Simulation summary

| formula | space group | case | theory | work function φ [eV] |
|---|---|---|---|---|
| Hf$_{2}$PdCu | No. 123 | (110) facet, 9.2 Å film | HSE06 | 4.09 |